DFT results

r2SCAN meta-GGA gives WPt2Zn (space group P4/mmm) a unit-cell volume of 59.12 Å³ and a number of atoms in the cell of 4. r2SCAN meta-GGA predicts that Mg2IrGa (space group F-43m) has a unit-cell volume (Z = 4) of 249.1 Å³. r2SCAN meta-GGA gives BaS (space group P63/mmc) a unit-cell volume of 794.4 Å³, a number of atoms in the cell of 24 and a volume per atom of 33.10 Å³. r2SCAN meta-GGA gives La8Rh3Au3N (space group R-3m) a unit-cell volume (hexagonal axes, Z = 3) of 1285 Å³ and a volume per atom of 28.55 Å³.